Simulation summary

- Tl2CuSbSe3 (P213): r²SCAN+rVV10 unit cell volume (28 atoms) 797.4 Å³
- In6Ni (P4/mmm, No. 123): r²SCAN unit cell volume (Z = 1) 164.0 Å³
- Mo6BaS8 Chevrel phase: GGA-PBEsol unit-cell volume (hexagonal axes, 45 atoms) 846.0 Å³
- Li2MgGa (Fm-3m): HSE volume of the conventional unit cell 264.6 Å³, number of formula units Z 4